First-principles data

- AlTi6Si (P-6m2): r2SCAN+rVV10 adhesion energy per unit area on Cu(111) calculated with r2SCAN+rVV10 3.34 J m-2, r2SCAN+rVV10 wetting ratio with Cu(111) 0.898